{"formula": "Al₅Sb₃Te₃", "sg": "Pmm2, orthorhombic", "xc": "r²SCAN", "remark": "no self-trapped carrier was found", "electron self-trapping energy [eV]": 0.00, "self-trapping energy of an electron on a metal or metalloid [eV]": 0.00}
{"formula": "zircon-type ZrSiO₄", "xc": "r²SCAN", "electron self-trapping energy [eV]": 0.57}